DFT results

tetragonal Mg2CdZn2Te5 (space group I-4m2), Ag atom occupying a Mg lattice site (Ag_Mg), 1 of 10 replaced | PBEsol | substitution energy E_sub 2.3 eV